Calculated properties

Crystal	Symmetry	Theory	Result
monoclinic Y-Ag-Ga compound YAg3Ga3	P21/m	r2SCAN	ħω_p 3.72 eV; root-mean-square Fermi velocity 5.49 ×10⁵ m/s; bulk resistivity × electron mean free path 21.0 ×10⁻¹⁶ Ω m²; lowest plasma frequency ωp 2.87 eV; ωp,max 4.23 eV; resistivity scaling figure of merit ρλ for the best axis 16.8 ×10⁻¹⁶ Ω m²
orthorhombic Mg-Zr-Zn compound MgZrZn10	Pmmm	r2SCAN	ħω_p 4.24 eV; root-mean-square Fermi velocity 6.62 ×10⁵ m/s; bulk resistivity × electron mean free path 20.0 ×10⁻¹⁶ Ω m²; lowest plasma frequency ωp 3.30 eV; ωp,max 4.73 eV; resistivity scaling figure of merit ρλ for the best axis 17.6 ×10⁻¹⁶ Ω m²
MnCoSn	Pmmn	r2SCAN	ħω_p 2.45 eV; root-mean-square Fermi velocity 3.03 ×10⁵ m/s; bulk resistivity × electron mean free path 27.2 ×10⁻¹⁶ Ω m²; lowest plasma frequency ωp 1.28 eV; ωp,max 3.48 eV; resistivity scaling figure of merit ρλ for the best axis 14.2 ×10⁻¹⁶ Ω m²
monoclinic BiOs2O6 (bismuth osmium oxide)	C2/c	r2SCAN	ħω_p 1.30 eV; root-mean-square Fermi velocity 1.60 ×10⁵ m/s; bulk resistivity × electron mean free path 49.8 ×10⁻¹⁶ Ω m²; lowest plasma frequency ωp 1.01 eV; ωp,max 1.57 eV; resistivity scaling figure of merit ρλ for the best axis 36.0 ×10⁻¹⁶ Ω m²
orthorhombic Ni3CoSe2S2	Cmm2	r2SCAN	ħω_p 2.89 eV; root-mean-square Fermi velocity 3.06 ×10⁵ m/s; bulk resistivity × electron mean free path 19.3 ×10⁻¹⁶ Ω m²; lowest plasma frequency ωp 2.79 eV; ωp,max 3.04 eV; resistivity scaling figure of merit ρλ for the best axis 17.3 ×10⁻¹⁶ Ω m²
orthorhombic Y-Cu-Sn compound YCuSn	Pnma	r2SCAN	ħω_p 2.25 eV; root-mean-square Fermi velocity 3.69 ×10⁵ m/s; bulk resistivity × electron mean free path 38.6 ×10⁻¹⁶ Ω m²; lowest plasma frequency ωp 1.70 eV; ωp,max 2.60 eV; resistivity scaling figure of merit ρλ for the best axis 30.8 ×10⁻¹⁶ Ω m²
Mg6CuSi	Amm2	r2SCAN	ħω_p 5.44 eV; root-mean-square Fermi velocity 7.94 ×10⁵ m/s; bulk resistivity × electron mean free path 13.9 ×10⁻¹⁶ Ω m²; lowest plasma frequency ωp 5.21 eV; ωp,max 5.86 eV; resistivity scaling figure of merit ρλ for the best axis 12.9 ×10⁻¹⁶ Ω m²
Y6C2OSe3	C2/m	r2SCAN	ħω_p 3.42 eV; root-mean-square Fermi velocity 5.23 ×10⁵ m/s; bulk resistivity × electron mean free path 22.9 ×10⁻¹⁶ Ω m²; lowest plasma frequency ωp 2.73 eV; ωp,max 3.95 eV; resistivity scaling figure of merit ρλ for the best axis 17.9 ×10⁻¹⁶ Ω m²
tetragonal Y-Ga-Sn compound Y2Ga9Sn	P4/mmm	r2SCAN	ħω_p 5.81 eV; root-mean-square Fermi velocity 7.61 ×10⁵ m/s; bulk resistivity × electron mean free path 12.0 ×10⁻¹⁶ Ω m²; lowest plasma frequency ωp 5.66 eV; ωp,max 5.89 eV; resistivity scaling figure of merit ρλ for the best axis 11.9 ×10⁻¹⁶ Ω m²
PuFe2Si2	C2/m	r2SCAN	ħω_p 2.28 eV; root-mean-square Fermi velocity 1.92 ×10⁵ m/s; bulk resistivity × electron mean free path 19.9 ×10⁻¹⁶ Ω m²; lowest plasma frequency ωp 2.00 eV; ωp,max 2.55 eV; resistivity scaling figure of merit ρλ for the best axis 16.6 ×10⁻¹⁶ Ω m²
rhombohedral Sr-Ir compound SrIr3	R-3m	r2SCAN	ħω_p 2.89 eV; root-mean-square Fermi velocity 2.42 ×10⁵ m/s; bulk resistivity × electron mean free path 16.2 ×10⁻¹⁶ Ω m²; lowest plasma frequency ωp 2.59 eV; ωp,max 3.03 eV; resistivity scaling figure of merit ρλ for the best axis 15.3 ×10⁻¹⁶ Ω m²
orthorhombic MnCr2IrO8 (manganese chromium iridium oxide)	Cmmm	r2SCAN+U	ħω_p 1.48 eV; root-mean-square Fermi velocity 1.82 ×10⁵ m/s; bulk resistivity × electron mean free path 44.4 ×10⁻¹⁶ Ω m²; lowest plasma frequency ωp 0.93 eV; ωp,max 1.79 eV; resistivity scaling figure of merit ρλ for the best axis 32.6 ×10⁻¹⁶ Ω m²
MnFeCo2	P4/mmm	r2SCAN	ħω_p 4.48 eV; root-mean-square Fermi velocity 5.36 ×10⁵ m/s; bulk resistivity × electron mean free path 14.9 ×10⁻¹⁶ Ω m²; lowest plasma frequency ωp 4.42 eV; ωp,max 4.60 eV; resistivity scaling figure of merit ρλ for the best axis 13.8 ×10⁻¹⁶ Ω m²
tetragonal Mg-Pt-Au compound Mg5PtAu4	P4/mmm	r2SCAN	ħω_p 7.85 eV; root-mean-square Fermi velocity 12.1 ×10⁵ m/s; bulk resistivity × electron mean free path 10.0 ×10⁻¹⁶ Ω m²; lowest plasma frequency ωp 7.48 eV; ωp,max 8.02 eV; resistivity scaling figure of merit ρλ for the best axis 9.44 ×10⁻¹⁶ Ω m²
tetragonal SrRhGe2Si	I4mm	r2SCAN	ħω_p 4.49 eV; root-mean-square Fermi velocity 6.61 ×10⁵ m/s; bulk resistivity × electron mean free path 17.1 ×10⁻¹⁶ Ω m²; lowest plasma frequency ωp 4.19 eV; ωp,max 5.03 eV; resistivity scaling figure of merit ρλ for the best axis 13.2 ×10⁻¹⁶ Ω m²
La2Rh3Sn5	Cmc21	r2SCAN	ħω_p 2.85 eV; root-mean-square Fermi velocity 3.60 ×10⁵ m/s; bulk resistivity × electron mean free path 24.4 ×10⁻¹⁶ Ω m²; lowest plasma frequency ωp 1.46 eV; ωp,max 4.18 eV; resistivity scaling figure of merit ρλ for the best axis 12.7 ×10⁻¹⁶ Ω m²
tetragonal Sc-Ir-Pd compound Sc5Ir4Pd	P4/mmm	r2SCAN	ħω_p 4.22 eV; root-mean-square Fermi velocity 6.57 ×10⁵ m/s; bulk resistivity × electron mean free path 19.5 ×10⁻¹⁶ Ω m²; lowest plasma frequency ωp 3.02 eV; ωp,max 5.94 eV; resistivity scaling figure of merit ρλ for the best axis 10.6 ×10⁻¹⁶ Ω m²
tetragonal SrAu2Sb2 (strontium gold antimonide)	P4/nmm	r2SCAN+rVV10	ħω_p 4.31 eV; root-mean-square Fermi velocity 7.20 ×10⁵ m/s; bulk resistivity × electron mean free path 20.8 ×10⁻¹⁶ Ω m²; lowest plasma frequency ωp 2.75 eV; ωp,max 4.90 eV; resistivity scaling figure of merit ρλ for the best axis 16.4 ×10⁻¹⁶ Ω m²
orthorhombic Pd2ZnSi (palladium zinc silicide)	Cmcm	r2SCAN	ħω_p 4.74 eV; root-mean-square Fermi velocity 7.56 ×10⁵ m/s; bulk resistivity × electron mean free path 17.4 ×10⁻¹⁶ Ω m²; lowest plasma frequency ωp 4.19 eV; ωp,max 5.05 eV; resistivity scaling figure of merit ρλ for the best axis 15.3 ×10⁻¹⁶ Ω m²
tetragonal Y2Ir4CuSi3 (yttrium iridium copper silicide)	P-4m2	r2SCAN	ħω_p 3.42 eV; root-mean-square Fermi velocity 3.76 ×10⁵ m/s; bulk resistivity × electron mean free path 17.6 ×10⁻¹⁶ Ω m²; lowest plasma frequency ωp 2.27 eV; ωp,max 3.87 eV; resistivity scaling figure of merit ρλ for the best axis 14.0 ×10⁻¹⁶ Ω m²
rhombohedral Li-Ba-Tl compound LiBa4Tl3	R-3m	r2SCAN	ħω_p 1.87 eV; root-mean-square Fermi velocity 3.10 ×10⁵ m/s; bulk resistivity × electron mean free path 48.2 ×10⁻¹⁶ Ω m²; lowest plasma frequency ωp 1.21 eV; ωp,max 2.13 eV; resistivity scaling figure of merit ρλ for the best axis 37.9 ×10⁻¹⁶ Ω m²
cubic Mg-Rh-Cu-Au compound MgRhCuAu	F-43m	r2SCAN	ħω_p 5.18 eV; root-mean-square Fermi velocity 8.21 ×10⁵ m/s; bulk resistivity × electron mean free path 15.1 ×10⁻¹⁶ Ω m²
orthorhombic TiAl (titanium monoaluminide)	Cmcm	r2SCAN	ħω_p 4.14 eV; root-mean-square Fermi velocity 3.86 ×10⁵ m/s; bulk resistivity × electron mean free path 11.7 ×10⁻¹⁶ Ω m²; lowest plasma frequency ωp 3.04 eV; ωp,max 5.47 eV; resistivity scaling figure of merit ρλ for the best axis 7.01 ×10⁻¹⁶ Ω m²
tetragonal ordered Hf0.5Zr1.5Sb	P-4m2	r2SCAN	ħω_p 3.65 eV; root-mean-square Fermi velocity 4.50 ×10⁵ m/s; bulk resistivity × electron mean free path 18.0 ×10⁻¹⁶ Ω m²; lowest plasma frequency ωp 2.35 eV; ωp,max 4.16 eV; resistivity scaling figure of merit ρλ for the best axis 14.3 ×10⁻¹⁶ Ω m²
orthorhombic Ir5Ga2Si (iridium gallium silicide)	Pbam	r2SCAN	ħω_p 3.09 eV; root-mean-square Fermi velocity 4.22 ×10⁵ m/s; bulk resistivity × electron mean free path 23.1 ×10⁻¹⁶ Ω m²; lowest plasma frequency ωp 2.35 eV; ωp,max 4.08 eV; resistivity scaling figure of merit ρλ for the best axis 14.1 ×10⁻¹⁶ Ω m²
Zr3Ni2IrAl3	P-62m	r2SCAN	ħω_p 3.38 eV; root-mean-square Fermi velocity 3.35 ×10⁵ m/s; bulk resistivity × electron mean free path 15.0 ×10⁻¹⁶ Ω m²; lowest plasma frequency ωp 2.15 eV; ωp,max 5.00 eV; resistivity scaling figure of merit ρλ for the best axis 7.10 ×10⁻¹⁶ Ω m²
Zr4IrPd	Cmmm	r2SCAN	ħω_p 3.97 eV; root-mean-square Fermi velocity 4.45 ×10⁵ m/s; bulk resistivity × electron mean free path 15.1 ×10⁻¹⁶ Ω m²; lowest plasma frequency ωp 3.78 eV; ωp,max 4.21 eV; resistivity scaling figure of merit ρλ for the best axis 14.5 ×10⁻¹⁶ Ω m²
CaPdGa11	C2/m	r2SCAN	ħω_p 5.78 eV; root-mean-square Fermi velocity 8.67 ×10⁵ m/s; bulk resistivity × electron mean free path 13.8 ×10⁻¹⁶ Ω m²; lowest plasma frequency ωp 5.17 eV; ωp,max 6.40 eV; resistivity scaling figure of merit ρλ for the best axis 11.9 ×10⁻¹⁶ Ω m²
monoclinic La2Ni5B4 (lanthanum nickel boride)	C2/m	r2SCAN	ħω_p 2.76 eV; root-mean-square Fermi velocity 2.98 ×10⁵ m/s; bulk resistivity × electron mean free path 20.7 ×10⁻¹⁶ Ω m²; lowest plasma frequency ωp 1.87 eV; ωp,max 3.33 eV; resistivity scaling figure of merit ρλ for the best axis 15.8 ×10⁻¹⁶ Ω m²
cubic Ta-W-Fe compound TaWFe4	F-43m	r2SCAN	ħω_p 3.22 eV; root-mean-square Fermi velocity 3.32 ×10⁵ m/s; bulk resistivity × electron mean free path 16.4 ×10⁻¹⁶ Ω m²; transport spin polarization Pt -47 %
Sr2ScPd3Sb4	P-4m2	r2SCAN	ħω_p 3.36 eV; root-mean-square Fermi velocity 4.79 ×10⁵ m/s; bulk resistivity × electron mean free path 25.4 ×10⁻¹⁶ Ω m²; lowest plasma frequency ωp 1.25 eV; ωp,max 4.02 eV; resistivity scaling figure of merit ρλ for the best axis 18.7 ×10⁻¹⁶ Ω m²
hexagonal Y-Mg-Rh-Au compound Y3Mg3Rh2Au	P-62m	r2SCAN	ħω_p 3.31 eV; root-mean-square Fermi velocity 4.04 ×10⁵ m/s; bulk resistivity × electron mean free path 20.2 ×10⁻¹⁶ Ω m²; lowest plasma frequency ωp 2.76 eV; ωp,max 4.21 eV; resistivity scaling figure of merit ρλ for the best axis 12.1 ×10⁻¹⁶ Ω m²